Computed values

Crystal, Space group, Theory, Electron occupation of the 3d subshell per zinc atom, E_F-referenced center of mass of the occupied Zn 3d partial DOS [eV], Electron occupation of the 4s subshell per gallium atom, E_F-referenced center of mass of the occupied Ga 4s partial DOS [eV], Electron occupation of the 4p subshell per gallium atom, E_F-referenced center of mass of the occupied Ga 4p partial DOS [eV]
La₂Ag₄Zn₃Ga, "P-4m2, no. 115", r²SCAN, 10, -7.43, 1.4, -6.27, 2.7, -2.38